At the r2SCAN+rVV10 level, C10H16ClNO (space group P21) shows a quadrupole coupling size (N) of 1.13 MHz, a highest NQR line (N) of 1.11 MHz, a field gradient Vzz (Cl) of -1.03 ×10²¹ V/m², a field gradient's asymmetry (Cl) of 0.44, a quadrupole coupling size (Cl) of 2.03 MHz and a highest NQR line (Cl) of 1.05 MHz.

According to r2SCAN+rVV10, AlMgTlCl6 (space group P312, No. 149) has a quadrupole coupling size (Cl) of 18.4 MHz and a highest NQR line (Cl) of 10.3 MHz.

At the r2SCAN meta-GGA level, AcLi2NaAs2 (space group P-3m1, No. 164) shows a quadrupole coupling size (As) of 7.59 MHz and a highest NQR line (As) of 3.79 MHz.

According to r2SCAN meta-GGA, CuZnGa (space group Pnma) has a quadrupole coupling size (Zn) of 15.2 MHz, a highest NQR line (Zn) of 4.46 MHz, a field gradient Vzz (Ga) of -7.71 ×10²¹ V/m², a field gradient's asymmetry (Ga) of 0.39, a quadrupole coupling size (Ga) of 31.9 MHz and a highest NQR line (Ga) of 16.3 MHz.

According to r2SCAN meta-GGA, Cu2Ca (space group P6/mmm, No. 191) has a quadrupole coupling size (Cu) of 20.4 MHz and a highest NQR line (Cu) of 10.2 MHz.

According to r2SCAN+rVV10, Ba6N3IBr2 (space group P-3m1, No. 164) has a quadrupole coupling size (Br) of 33.9 MHz and a highest NQR line (Br) of 17.0 MHz.

According to r2SCAN+rVV10, C12H8Cl2N2 (space group P2_1/c, No. 14) has a quadrupole coupling size (Cl) of 68.4 MHz and a highest NQR line (Cl) of 34.3 MHz.

According to r2SCAN meta-GGA, Zn4TaZr (space group F-43m, No. 216) has a quadrupole coupling size (Ta) of 447 MHz, a highest NQR line (Ta) of 95.9 MHz, a field gradient Vzz (Zn) of 4.88 ×10²¹ V/m², a field gradient's asymmetry (Zn) of 0.00, a quadrupole coupling size (Zn) of 14.4 MHz and a highest NQR line (Zn) of 4.32 MHz.

According to r2SCAN+rVV10, SrBaK2Cl6 (space group P2_1/c, No. 14) has a quadrupole coupling size (Ba) of 12.7 MHz, a highest NQR line (Ba) of 6.92 MHz, a field gradient Vzz (Sr) of 1.38 ×10²¹ V/m², a field gradient's asymmetry (Sr) of 0.55, a quadrupole coupling size (Sr) of 10.2 MHz and a highest NQR line (Sr) of 1.66 MHz.

According to r2SCAN meta-GGA, PaCu2K2S4 (space group C2/m, No. 12) has a quadrupole coupling size (Cu) of 8.29 MHz and a highest NQR line (Cu) of 4.47 MHz.

According to r2SCAN meta-GGA, Cs3(B12H12)Cl (space group R-3m) has a quadrupole coupling size (Cl) of 0.611 MHz and a highest NQR line (Cl) of 0.306 MHz.

According to r2SCAN+rVV10, K2NaInCl6 (space group P21/c) has a quadrupole coupling size (Na) of 0.347 MHz, a highest NQR line (Na) of 0.193 MHz, a field gradient Vzz (In) of 0.88 ×10²¹ V/m², a field gradient's asymmetry (In) of 0.76, a quadrupole coupling size (In) of 16.3 MHz and a highest NQR line (In) of 2.59 MHz.